Calculated properties

Crystal & Symmetry & Functional & Result \\
\hline
NbNiRhGa & I-4m2 & DFT (r2SCAN) & interband ε$_2$ at 0.5 eV 31; interband ε$_2$ at 0.75 eV 33; interband ε$_2$ at 1 eV 41; interband ε$_2$ at 1.25 eV 39; interband ε$_2$ at 1.5 eV 31; interband ε$_2$ at 2 eV 28 \\
AgTa$_3$S$_6$ (silver tantalum sulfide) & No. 193 & DFT (r2SCAN) & interband ε$_2$ at 3 eV 7.9; interband ε$_2$ at 5 eV 8.4 \\
YCu$_2$AlGe (yttrium copper aluminum germanide) & No. 107 & DFT (r2SCAN) & interband ε$_2$ at 3 eV 12; interband ε$_2$ at 5 eV 9.4 \\
Sm-Au-In compound SmAuIn & No. 189 & DFT (r2SCAN) & interband ε$_2$ at 0.5 eV 11; interband ε$_2$ at 0.75 eV 23; interband ε$_2$ at 1 eV 34; interband ε$_2$ at 1.25 eV 40; interband ε$_2$ at 1.5 eV 33; interband ε$_2$ at 2 eV 22 \\
CrMn2B6 & Immm & DFT (r2SCAN) & interband ε$_2$ at 0.5 eV 26; interband ε$_2$ at 0.75 eV 14; interband ε$_2$ at 1 eV 12; interband ε$_2$ at 1.25 eV 16; interband ε$_2$ at 1.5 eV 18; interband ε$_2$ at 2 eV 21 \\
Sr-La-Ag-Zn compound SrLaAgZn & No. 99 & DFT (r2SCAN) & interband ε$_2$ at 3 eV 6.5; interband ε$_2$ at 5 eV 4.2 \\
Er-Pt-Sn compound ErPtSn & No. 189 & DFT (r2SCAN) & interband ε$_2$ at 0.5 eV 8.3; interband ε$_2$ at 0.75 eV 6.7; interband ε$_2$ at 1 eV 13; interband ε$_2$ at 1.25 eV 22; interband ε$_2$ at 1.5 eV 29; interband ε$_2$ at 2 eV 22 \\
Ti-Mo-Zn compound Ti$_3$MoZn$_2$ & No. 65 & DFT (r2SCAN) & interband ε$_2$ at 0.5 eV 61; interband ε$_2$ at 0.75 eV 42; interband ε$_2$ at 1 eV 33; interband ε$_2$ at 1.25 eV 27; interband ε$_2$ at 1.5 eV 28; interband ε$_2$ at 2 eV 25 \\